WSeTe [P6_3mc, No. 186], two-dimensional crystal, 2 layers by rVV10 => cleavage energy 0.5 J/m²
ZnGeCl6 [C2], sheet, 1 layer by r2SCAN+D3(BJ) => cleavage energy 0.2 J/m²